First-principles data

Task: estimate the r2SCAN result for Au2Ba2Ca (P4/mbm, tetragonal).
Answer: reflectance at 450 nm 56 %, reflectance at 550 nm 64 %, reflectance at 633 nm 63 % and reflectance at 650 nm 64 %

Q: What does r2SCAN give for GeHfRh2 (Cmcm, orthorhombic)?
A: The reflectance at 450 nm is 46 %, the reflectance at 550 nm is 43 %, the reflectance at 633 nm is 46 % and the reflectance at 650 nm is 47 %.

Task: estimate the r2SCAN result for Au2CuAl (Fm-3m).
Answer: reflectance at 450 nm 55 %, reflectance at 550 nm 52 %, reflectance at 633 nm 74 % and reflectance at 650 nm 78 %

Task: estimate the r2SCAN result for CoIrPd (Pmmn).
Answer: reflectance at 450 nm 69 %, reflectance at 550 nm 70 %, reflectance at 633 nm 72 % and reflectance at 650 nm 72 %

Q: What does r2SCAN give for CaPt2AlGe (P4/nmm)?
A: The reflectance at 450 nm is 42 %, the reflectance at 550 nm is 62 %, the reflectance at 633 nm is 67 % and the reflectance at 650 nm is 67 %.

Task: estimate the r2SCAN result for VRh2Cu (Pmmn).
Answer: reflectance at 450 nm 70 %, reflectance at 550 nm 67 %, reflectance at 633 nm 65 % and reflectance at 650 nm 65 %

Task: estimate the r2SCAN result for Au4CuMg2Y (R-3m, rhombohedral).
Answer: reflectance at 450 nm 55 %, reflectance at 550 nm 61 %, reflectance at 633 nm 74 % and reflectance at 650 nm 75 %

Task: estimate the r2SCAN result for Y2Mg3Ag2 (C2/m).
Answer: reflectance at 450 nm 60 %, reflectance at 550 nm 61 %, reflectance at 633 nm 65 % and reflectance at 650 nm 66 %

Q: What does r2SCAN give for AgAuZn3 (Pnma, orthorhombic)?
A: The reflectance at 450 nm is 70 %, the reflectance at 550 nm is 75 %, the reflectance at 633 nm is 78 % and the reflectance at 650 nm is 79 %.

Q: What does r2SCAN give for Nb3RuZr2 (P63/mmc, hexagonal)?
A: The reflectance at 450 nm is 54 %, the reflectance at 550 nm is 60 %, the reflectance at 633 nm is 66 % and the reflectance at 650 nm is 66 %.

Q: What does r2SCAN give for RhSn2Zr6 (P-62m, hexagonal)?
A: The reflectance at 450 nm is 48 %, the reflectance at 550 nm is 51 %, the reflectance at 633 nm is 55 % and the reflectance at 650 nm is 55 %.

Q: What does r2SCAN+rVV10 give for As3GeTe4Y8 (R-3m, rhombohedral)?
A: The reflectance at 450 nm is 32 %, the reflectance at 550 nm is 29 %, the reflectance at 633 nm is 29 % and the reflectance at 650 nm is 29 %.

Task: estimate the r2SCAN result for AlGeTa (C2/c, monoclinic).
Answer: reflectance at 450 nm 45 %, reflectance at 550 nm 49 %, reflectance at 633 nm 50 % and reflectance at 650 nm 50 %

Q: What does r2SCAN give for Au9Ga2Bi (P6/mmm)?
A: The reflectance at 450 nm is 64 %, the reflectance at 550 nm is 69 %, the reflectance at 633 nm is 75 % and the reflectance at 650 nm is 75 %.

Q: What does r2SCAN give for AlNTi3 (C2/m, monoclinic)?
A: The reflectance at 450 nm is 50 %, the reflectance at 550 nm is 51 %, the reflectance at 633 nm is 52 % and the reflectance at 650 nm is 52 %.

Task: estimate the r2SCAN result for NaO4Pd3 (Pm-3n, cubic).
Answer: reflectance at 450 nm 34 %, reflectance at 550 nm 42 %, reflectance at 633 nm 37 % and reflectance at 650 nm 37 %

Task: estimate the r2SCAN result for Al3Ir2PdSc3 (P-62m, hexagonal).
Answer: reflectance at 450 nm 55 %, reflectance at 550 nm 54 %, reflectance at 633 nm 54 % and reflectance at 650 nm 54 %

Q: What does r2SCAN give for AsCr2 (P-62m, hexagonal)?
A: The reflectance at 450 nm is 44 %, the reflectance at 550 nm is 45 %, the reflectance at 633 nm is 44 % and the reflectance at 650 nm is 44 %.

Task: estimate the r2SCAN+rVV10 result for AuSeSn (Pnma, orthorhombic).
Answer: reflectance at 450 nm 51 %, reflectance at 550 nm 50 %, reflectance at 633 nm 53 % and reflectance at 650 nm 53 %

Q: What does r2SCAN give for Al4BaPd (Pmma, orthorhombic)?
A: The reflectance at 450 nm is 59 %, the reflectance at 550 nm is 53 %, the reflectance at 633 nm is 53 % and the reflectance at 650 nm is 53 %.

Q: What does r2SCAN give for HfRhTi (P4/nmm, tetragonal)?
A: The reflectance at 450 nm is 47 %, the reflectance at 550 nm is 63 %, the reflectance at 633 nm is 60 % and the reflectance at 650 nm is 60 %.

Task: estimate the r2SCAN result for InScZr (P63/mmc, hexagonal).
Answer: reflectance at 450 nm 44 %, reflectance at 550 nm 46 %, reflectance at 633 nm 47 % and reflectance at 650 nm 48 %

Q: What does r2SCAN give for CuNi5Pt2 (I4/mmm, tetragonal)?
A: The reflectance at 450 nm is 64 %, the reflectance at 550 nm is 69 %, the reflectance at 633 nm is 72 % and the reflectance at 650 nm is 73 %.

Q: What does r2SCAN+rVV10 give for Ba3Bi4Sc2 (C2/m, monoclinic)?
A: The reflectance at 450 nm is 33 %, the reflectance at 550 nm is 38 %, the reflectance at 633 nm is 36 % and the reflectance at 650 nm is 36 %.

Task: estimate the r2SCAN result for Al2La8Ru (C2/m, monoclinic).
Answer: reflectance at 450 nm 62 %, reflectance at 550 nm 61 %, reflectance at 633 nm 61 % and reflectance at 650 nm 61 %

Task: estimate the r2SCAN result for In5Zn3 (Cmmm, orthorhombic).
Answer: reflectance at 450 nm 91 %, reflectance at 550 nm 91 %, reflectance at 633 nm 90 % and reflectance at 650 nm 90 %

Task: estimate the r2SCAN result for Cu4Ho3Si4 (Immm, orthorhombic).
Answer: reflectance at 450 nm 47 %, reflectance at 550 nm 45 %, reflectance at 633 nm 50 % and reflectance at 650 nm 50 %

Task: estimate the r2SCAN result for Ni2Cu3Al3 (P-62m).
Answer: reflectance at 450 nm 57 %, reflectance at 550 nm 58 %, reflectance at 633 nm 62 % and reflectance at 650 nm 61 %

Q: What does r2SCAN give for Mg4Ag15Sn (P4/mmm)?
A: The reflectance at 450 nm is 64 %, the reflectance at 550 nm is 76 %, the reflectance at 633 nm is 89 % and the reflectance at 650 nm is 89 %.

Task: estimate the r2SCAN result for Sr2PtAuP2 (P-6m2).
Answer: reflectance at 450 nm 33 %, reflectance at 550 nm 41 %, reflectance at 633 nm 34 % and reflectance at 650 nm 32 %

Q: What does r2SCAN+rVV10 give for Ba2Bi3Pd2 (Cmcm, orthorhombic)?
A: The reflectance at 450 nm is 40 %, the reflectance at 550 nm is 46 %, the reflectance at 633 nm is 47 % and the reflectance at 650 nm is 48 %.

Task: estimate the r2SCAN result for Mg3Pd2Ti (Fd-3m, cubic).
Answer: reflectance at 450 nm 64 %, reflectance at 550 nm 62 %, reflectance at 633 nm 59 % and reflectance at 650 nm 59 %